Calculated properties

We ran r²SCAN on V₄CrAl (#12) and found that its electric field gradient Vzz at Cr is 1.96 ×10²¹ V/m², its (Vxx − Vyy)/Vzz at the Cr site is 0.65, its Cr quadrupolar coupling magnitude is 7.10 MHz, its frequency of the uppermost Cr NQR line is 3.80 MHz, its electric field gradient Vzz at Al is 0.30 ×10²¹ V/m² and its (Vxx − Vyy)/Vzz at the Al site is 0.68.

When Hg2SeTe (R3m) (+3% biaxial strain in the (11-20) plane) is calculated with GGA-PBEsol, the lowest optical-branch frequency at the BZ center (negative for an imaginary mode) is 19.87 1/cm.

When HgP₂ (#160) is calculated with r²SCAN, the average electronic dielectric constant is 16.80, the orientationally averaged static dielectric constant ε(0) is 17.7, the mean polar optical phonon energy is 3 meV and the mean energy of the phonon modes ⟨Eph⟩ is 25 meV.

When Na₂(BrO₃)(ClO₃) (#4) is calculated with HSE, the theoretical Eg is 6.53 eV.